{"formula": "NbMoN2 (niobium molybdenum nitride)", "sg": "No. 58", "xc": "PET-OMAD-S (machine-learned potential)", "cell volume [Å³]": 81.78, "number of formula units Z": 2, "volume per atom [Å³]": 10.22}
{"formula": "BeZnTe2 (beryllium zinc telluride)", "sg": "No. 122", "xc": "MACE-MPA-0 (machine-learned potential)", "cell volume [Å³]": 419.5, "number of formula units Z": 4, "volume per atom [Å³]": 26.22}
{"formula": "rock-salt LaP", "xc": "r2SCAN meta-GGA", "cell volume (8 atoms) [Å³]": 223.8}
{"formula": "intermetallic ScNbGa", "sg": "No. 129", "xc": "OFR2", "cell volume [Å³]": 113.7, "number of formula units Z": 2}
{"formula": "Mg4ZnS3Se2", "sg": "No. 8", "xc": "MACE-MPA-0 (machine-learned potential)", "cell volume [Å³]": 483.0, "number of formula units Z": 2}
{"formula": "ordered Ba0.5Ca0.5ZrO3", "sg": "No. 123", "xc": "DFT (PBEsol)", "cell volume (10 atoms) [Å³]": 142.3}
{"formula": "Ba7Sr8PrO16", "sg": "R-3m", "xc": "r2SCAN0", "cell volume (hexagonal axes, 96 atoms) [Å³]": 1785}
{"formula": "Sr4SeS3", "sg": "C2/m", "xc": "r2SCAN+rVV10", "cell volume [Å³]": 447.8, "number of atoms in the cell": 16}
{"formula": "Ti5N2 (titanium nitride)", "sg": "No. 15", "xc": "r2SCAN meta-GGA", "cell volume (Z = 4) [Å³]": 367.4, "volume per atom [Å³]": 13.12}
{"formula": "Na3As-type Na3Sb", "xc": "RPBE", "cell volume [Å³]": 250.2, "number of formula units Z": 2}
{"formula": "TiP-type ZrAs", "sg": "P63/mmc", "xc": "r2SCAN meta-GGA", "cell volume (8 atoms) [Å³]": 163.9}
{"formula": "CaCl2-type CaBr2", "sg": "No. 58", "xc": "BEEF-vdW", "cell volume [Å³]": 209.5, "number of formula units Z": 2, "volume per atom [Å³]": 34.91}
{"formula": "intermetallic Sr4Zn3In", "sg": "No. 139", "xc": "r2SCAN meta-GGA", "cell volume [Å³]": 488.2, "number of formula units Z": 2}
{"formula": "RbBa(CO3)F", "sg": "No. 44", "xc": "r2SCAN meta-GGA", "cell volume (Z = 4) [Å³]": 523.6}
{"formula": "Fe2CoPt2Mn2Ni", "sg": "No. 12", "xc": "MACE-MPA-0 (machine-learned potential)", "cell volume (Z = 2) [Å³]": 208.8}
{"formula": "intermetallic PdIn", "sg": "No. 221", "xc": "DFT (PBE)", "cell volume [Å³]": 35.98, "number of formula units Z": 1}
{"formula": "Fe", "sg": "No. 139", "xc": "DFT (PBE)", "cell volume (2 atoms) [Å³]": 21.70, "volume per atom [Å³]": 10.85}
{"formula": "AgRhS2 (silver rhodium sulfide)", "sg": "No. 162", "xc": "r2SCAN meta-GGA", "cell volume [Å³]": 223.7, "number of formula units Z": 3}
{"formula": "Sc2C (scandium carbide)", "sg": "No. 164", "xc": "rMS-RPBEl", "cell volume (3 atoms) [Å³]": 55.74}
{"formula": "Sc2S (scandium sulfide)", "sg": "No. 129", "xc": "HSE06 hybrid DFT", "cell volume [Å³]": 122.0, "number of atoms in the cell": 6}
{"formula": "K12SiTe3F10", "sg": "No. 229", "xc": "HSE06 hybrid DFT", "cell volume [Å³]": 1220, "number of formula units Z": 2}
{"formula": "intermetallic AlRh2Ni", "sg": "No. 123", "xc": "HISS", "remark": "doubtful: a missing or small moment may come from starting with too little spin, or none", "cell volume (Z = 1) [Å³]": 49.63, "volume per atom [Å³]": 12.41}
{"formula": "GePbCSn", "sg": "No. 160", "xc": "DFT-LDA", "cell volume (hexagonal axes) [Å³]": 280.6, "number of atoms in the cell": 12}
{"formula": "HfSn2PtSe8 (hafnium tin platinum selenide)", "sg": "No. 10", "xc": "r2SCAN+D3(BJ)", "cell volume [Å³]": 303.3, "number of formula units Z": 1}